{"formula": "FeSi (iron monosilicide)", "sg": "F-43m", "xc": "PBEsol", "unit-cell volume [Å³]": 132.9, "number of atoms in the cell": 8}
{"formula": "Zr2Ni6Si", "sg": "C2/m", "xc": "r2SCAN", "unit cell volume [Å³]": 229.3, "number of atoms in the cell": 18}
{"formula": "Al4NAs2Sb", "sg": "I-4", "xc": "LDA", "unit cell volume [Å³]": 314.0, "number of atoms in the cell": 16}
{"formula": "HfTiGe", "sg": "P4/nmm", "xc": "LAK", "volume of the unit cell (Z = 2) [Å³]": 109.1, "volume per atom [Å³]": 18.18}
{"formula": "BeWCl5", "sg": "C2/m", "xc": "r2SCAN+U+rVV10", "conventional cell volume (Z = 4) [Å³]": 715.7}
{"formula": "cadmium chromium sulfide thiospinel", "xc": "r2SCAN+rVV10", "volume of the unit cell [Å³]": 1075, "number of atoms in the cell": 56}
{"formula": "PbSeO3", "sg": "P21/m", "xc": "r2SCAN+rVV10", "unit cell volume (Z = 2) [Å³]": 155.4}
{"formula": "YTi3Ge", "sg": "I4/mmm", "xc": "optB86b-vdW", "cell volume V (Z = 4) [Å³]": 383.4}
{"formula": "MnSbSe4", "sg": "C2/m", "xc": "optB86b-vdW", "cell volume [Å³]": 283.0, "number of atoms in the cell": 12}
{"formula": "Ni4FeO5", "sg": "I4/m", "xc": "r2SCAN+U", "unit cell volume [Å³]": 187.2, "number of formula units Z": 2}
{"formula": "Cs2KCoF6", "sg": "Fm-3m", "xc": "r2SCAN+rVV10", "cell volume V (Z = 4) [Å³]": 681.2}
{"formula": "CaBrCl", "sg": "Pca21", "xc": "r2SCAN", "cell volume [Å³]": 337.2, "number of formula units Z": 4}